Simulation summary

Formula; Space group; Case; Method; Remark; Result
tetragonal Ag2CaSiTe4; I-42m; n-type conduction; HSE06+SOC; -; highest power factor over relaxation time (with a coefficient of at least 100 microvolt per K, 300 K) 5.1 ×10¹⁰ W/(m K² s)
C24H20BRb; I-42m; electrons; r2SCAN+SOC; -; "highest power factor over relaxation time (300 K) 6.0 ×10¹⁰ W/(m K² s); highest power factor over relaxation time (600 K) 6.7 ×10¹⁰ W/(m K² s); highest power factor over relaxation time (900 K) 6.8 ×10¹⁰ W/(m K² s)"
chalcopyrite CuBSe2; I-42d; holes; HSE06+SOC; -; "highest power factor over relaxation time (300 K) 9.5 ×10¹⁰ W/(m K² s); highest power factor over relaxation time (600 K) 33 ×10¹⁰ W/(m K² s); highest power factor over relaxation time (900 K) 57 ×10¹⁰ W/(m K² s)"
MoTeO6; R-3; electrons; r2SCAN+SOC; -; "highest power factor over relaxation time (300 K) 11 ×10¹⁰ W/(m K² s); highest power factor over relaxation time (600 K) 29 ×10¹⁰ W/(m K² s); highest power factor over relaxation time (900 K) 49 ×10¹⁰ W/(m K² s)"
triclinic GaAg9S6; P1; n-type conduction; HSE06+SOC; -; "highest power factor over relaxation time (300 K) 1.5 ×10¹⁰ W/(m K² s); highest power factor over relaxation time (600 K) 4.2 ×10¹⁰ W/(m K² s); highest power factor over relaxation time (900 K) 7.5 ×10¹⁰ W/(m K² s)"
CaAgP; P-62m; electrons; r2SCAN+SOC; The undoped crystal's own electrons and holes change the coefficient by 10 μV/K or more up to 10¹⁸ per cm³ at 300 K, up to 10¹⁹ at 600 K and up to 10¹⁹ at 900 K, and the second set's often at heavier doping and lower temperature too. Those values, of which some even have their sign reversed, hang on the gap, and on giving electrons and holes the same relaxation time. r2SCAN usually makes a gap too narrow. HSE06 gives these bands a gap of 0.18 eV; "highest power factor over relaxation time (300 K) 0.76 ×10¹⁰ W/(m K² s); highest power factor over relaxation time (600 K) 3.9 ×10¹⁰ W/(m K² s); highest power factor over relaxation time (900 K) 11 ×10¹⁰ W/(m K² s)"
orthorhombic lead monosulfide; Pnma; n-type conduction; HSE06+SOC; -; "highest power factor over relaxation time (with a coefficient of at least 100 microvolt per K, 300 K) 8.8 ×10¹⁰ W/(m K² s); highest power factor over relaxation time (with a coefficient of at least 100 microvolt per K, 600 K) 50 ×10¹⁰ W/(m K² s)"
orthorhombic GaCa3As3; Pnma; p-type transport; HSE06+SOC; -; "highest power factor over relaxation time (300 K) 3.8 ×10¹⁰ W/(m K² s); highest power factor over relaxation time (600 K) 10 ×10¹⁰ W/(m K² s); highest power factor over relaxation time (900 K) 16 ×10¹⁰ W/(m K² s)"
hexagonal SnCuLa; P6_3/mmc; n-type conduction; HSE06+SOC; -; "highest power factor over relaxation time (300 K) 1.4 ×10¹⁰ W/(m K² s); highest power factor over relaxation time (900 K) 12 ×10¹⁰ W/(m K² s)"
tetragonal BaGe2P2; P4_2mc; p-type transport; HSE06+SOC; -; "highest power factor over relaxation time (300 K) 4.9 ×10¹⁰ W/(m K² s); highest power factor over relaxation time (900 K) 18 ×10¹⁰ W/(m K² s)"
tetragonal BeHg3Se4; I-42m; p-type transport; r2SCAN+SOC; The undoped crystal's own electrons and holes change the coefficient by 10 μV/K or more up to 10¹⁹ per cm³ at 600 K and up to 10¹⁹ at 900 K, and the second set's often at heavier doping and lower temperature too. Those values, of which some even have their sign reversed, hang on the gap, and on giving electrons and holes the same relaxation time. r2SCAN usually makes a gap too narrow. HSE06 gives these bands a gap of 0.71 eV; highest power factor over relaxation time (with a coefficient of at least 100 microvolt per K, 300 K) 6.6 ×10¹⁰ W/(m K² s)
spinel MgSc2Se4; Fd-3m; electrons; r2SCAN+SOC; -; "highest power factor over relaxation time (300 K) 7.6 ×10¹⁰ W/(m K² s); highest power factor over relaxation time (600 K) 25 ×10¹⁰ W/(m K² s); highest power factor over relaxation time (900 K) 44 ×10¹⁰ W/(m K² s)"
ReP3; Pnma; holes; r2SCAN+SOC; The undoped crystal's own electrons and holes change the coefficient by 10 μV/K or more up to 10¹⁸ per cm³ at 300 K, up to 10²⁰ at 600 K and up to 10²⁰ at 900 K, and the second set's often at heavier doping and lower temperature too. Those values, of which some even have their sign reversed, hang on the gap, and on giving electrons and holes the same relaxation time. r2SCAN usually makes a gap too narrow; "highest power factor over relaxation time (with a coefficient of at least 100 microvolt per K, 300 K) 2.6 ×10¹⁰ W/(m K² s); highest power factor over relaxation time (with a coefficient of at least 100 microvolt per K, 600 K) 11 ×10¹⁰ W/(m K² s)"
orthorhombic TiGeTe4; Cmc2_1; p-type transport; HSE06+SOC; -; "highest power factor over relaxation time (300 K) 5.8 ×10¹⁰ W/(m K² s); highest power factor over relaxation time (600 K) 16 ×10¹⁰ W/(m K² s); highest power factor over relaxation time (900 K) 25 ×10¹⁰ W/(m K² s)"
CdZn3Se4; P-43m; electrons; HSE06+SOC; -; "highest power factor over relaxation time (300 K) 1.4 ×10¹⁰ W/(m K² s); highest power factor over relaxation time (600 K) 3.9 ×10¹⁰ W/(m K² s); highest power factor over relaxation time (900 K) 7.1 ×10¹⁰ W/(m K² s)"
InGa7As8; F-43m; holes; r2SCAN+SOC; The undoped crystal's own electrons and holes change the coefficient by 10 μV/K or more up to 10¹⁸ per cm³ at 900 K, and the second set's often at heavier doping and lower temperature too. Those values hang on the gap, and on giving electrons and holes the same relaxation time. r2SCAN usually makes a gap too narrow. HSE06 gives these bands a gap of 1.00 eV; "highest power factor over relaxation time (with a coefficient of at least 100 microvolt per K, 300 K) 6.2 ×10¹⁰ W/(m K² s); highest power factor over relaxation time (with a coefficient of at least 100 microvolt per K, 600 K) 28 ×10¹⁰ W/(m K² s)"